Q: What does r2SCAN with spin-orbit coupling, self-consistent give for hexagonal Cr2RbSbTe2 (P-6m2)?
A: The magnetic anisotropy constant K (r²SCAN, self-consistent) is -1.03 MJ/m³ and the E_MCA per magnetic atom (self-consistent r2SCAN+SOC) is -0.532 meV.